Computed values

CrVO₂(OH)₂ in #6 was studied in HSE06, where its calculated VBM–CBM gap equals 2.83 eV.
Within r2SCAN, the (11-21) surface of ZrRhSn in P-62m (ending in half a plane of Rh over 2 Rh and, on the other side, ending in half a plane of Rh over Sn) is found to have a surface energy averaged over both terminations of 1.44 J/m2 and an average of the principal surface stresses (mean of both faces, tension positive) of 1.8 N/m.
Within r2SCAN, TmScO₂Te in #11 is found to have an energy separation between the two highest valence bands of 0.53 eV.
TaCrPd₆ in #123 was studied in r2SCAN, where its plasma frequency ωp equals 3.03 eV, its root-mean-square Fermi velocity equals 3.81 ×10⁵ m/s, its λ × ρ0 equals 23.2 ×10⁻¹⁶ Ω m², its smallest intraband plasma frequency equals 1.90 eV, its Drude plasma energy (maximum over directions) equals 3.46 eV and its product of bulk resistivity and mean free path (ρ0λ) along the optimal axis equals 17.2 ×10⁻¹⁶ Ω m².
Within optB88-vdW, the (100) facet of ScRhPtIn in #119 (12.8 Å thick) is found to have a vacuum work function of 4.21 eV.
Within r2SCAN, the (100) surface of KCN in Pmmn (ending in half a plane of KCN over KCN) is found to have a surface energy σ of 0.19 J/m2.
C12H12Cl2CuN4O10 in P-1 was studied in r2SCAN+rVV10, where its Pugh ratio (K/G) equals 3.00, its longitudinal elastic wave velocity (vl) equals 3.50 km/s, its transverse sound velocity equals 1.68 km/s, its Debye velocity equals 1.89 km/s, its ΘD equals 259 K and its minimum lattice thermal conductivity equals 0.81 W/m-K.
Hf₁₆AgC₁₂S₈ in #166 was studied in r2SCAN, where its density ρ equals 9.58 g/cm3, its decomposition energy (negative if stable) equals 67 meV per atom, its atomization energy per atom equals 7.16 eV atom⁻¹ and its DOS at the Fermi level equals 0.14 per eV per atom.
La₂Pd₆Si₃ in #189 was studied in r2SCAN, where its mean net atomic charge of La from Bader analysis equals 1.63 e, its mean net atomic charge of Pd from Bader analysis equals -0.68 e and its mean net atomic charge of Si from Bader analysis equals 0.26 e.
Within r2SCAN+rVV10, indium sesquiselenide (In₂Se₃) in #164 is found to have an interlayer sliding barrier of 2.61 meV/Å^2.
Ti₂Ta₂In in #139 was studied in PBEsol + spin-orbit coupling, where its ħω_p equals 4.4 eV, its Fermi-surface rms of the electron group velocity equals 0.37 ×10⁶ m/s, its ħω_ln equals 15 meV, its coupling-weighted RMS phonon energy equals 18 meV, its electron-phonon coupling constant λ times mean square phonon energy equals 170 meV² and its median phonon energy weighted by α²F(ω)/ω equals 15 meV.
Within r2SCAN with HSE06 band edges, Dy_{Mg} in T2-MgAl₂C₂ (at the chemical potential limit most favorable to the defect) (remark: further charges may be stable) is found to have a ΔHf (EF = E_VBM + Eg/2) of 0.64 eV.
V_{P} in CdSiAsP in #24 (at the chemical potential limit most favorable to the defect) was studied in r2SCAN with HSE06 band edges (remark: further charges may be stable), where its defect formation energy at the valence band maximum (q = -3) equals 7.21 eV.
BaTe₂O₆ in #63 was studied in r2SCAN, where its V/N equals 14.7 Å3/atom.
Within r2SCAN, Ca3LaPt8 in R3m is found to have an elastic modulus c11 of 238 GPa, an elastic modulus c12 of 108 GPa, an elastic modulus c13 of 99.4 GPa, an elastic modulus c33 of 247 GPa, an elastic modulus c44 of 56.3 GPa and an elastic modulus c14 of -13.3 GPa.
Within HSE06, V_{N} in Be₂PN₃ in #36 (8b site (0.16, 0.17, 0.38)) (remark: further charges may be stable) is found to have a (2+/3+) charge transition level above the VBM of 0.52 eV, a (2+/3+) charge transition level below the CBM of 5.80 eV, a (+/2+) charge transition level above the VBM of 0.74 eV, a (+/2+) charge transition level below the CBM of 5.59 eV, a (−/+) charge transition level above the VBM of 4.59 eV and a (−/+) charge transition level below the CBM of 1.74 eV.
Within r2SCAN, ScPdPt₆ in #123 is found to have a Sc 3d projected DOS at the Fermi level (states/eV per Sc atom) of 0.20, a Pd 4d projected DOS at the Fermi level (states/eV per Pd atom) of 0.83 and a Pt 5d projected DOS at the Fermi level (states/eV per Pt atom) of 1.07.
Within r2SCAN, SrSi₂₃ in #223 is found to have a plasma frequency ωp of 1.65 eV, a root-mean-square Fermi velocity of 2.93 ×10⁵ m/s and a λ × ρ0 of 57.2 ×10⁻¹⁶ Ω m².
K(NH3)2Br in C2/c was studied in r2SCAN + spin-orbit coupling, where its valence-band spin-splitting energy equals 0.00 meV, its linear-in-k valence-band spin-splitting parameter equals 0.00 eV Å, its spin splitting ΔCB equals 0.00 meV and its conduction-band spin-splitting coefficient α equals 0.00 eV Å.
Li₅CrBr₈ in #65 was studied in HSE06, where its calculated VBM–CBM gap equals 3.19 eV.
Within r2SCAN, Ag₃AuS₂ in #214 is found to have a silver phonon band centre of 73 cm-1, a gold phonon band centre of 71 cm-1 and a sulfur phonon band centre of 217 cm-1.
Within r2SCAN and r2SCAN+rVV10, Bi₂Se₂S in #160 (remark: signs depend on the cell's orientation) is found to have a linear electro-optic coefficient r33 of -3.97 pm/V, a linear electro-optic coefficient r51 of -2.00 pm/V, a linear electro-optic coefficient r13 of -0.65 pm/V and a linear electro-optic coefficient r22 of -0.20 pm/V.
Within r2SCAN, PdPtTeO₆ in #163 is found to have a one-dimensional rms displacement of Pd atoms at 298 K of 0.065 Å, a one-dimensional rms displacement of Pt atoms at 298 K of 0.054 Å, a one-dimensional rms displacement of Te atoms at 298 K of 0.056 Å and a one-dimensional rms displacement of O atoms at 298 K of 0.077 Å.
In_{Cd} in Cd₃ZnSe₄ in #215 was studied in r2SCAN+rVV10 with HSE06 band edges, where its (0/+) charge transition level above the VBM equals 1.68 eV and its (0/+) charge transition level below the CBM equals 0.02 eV.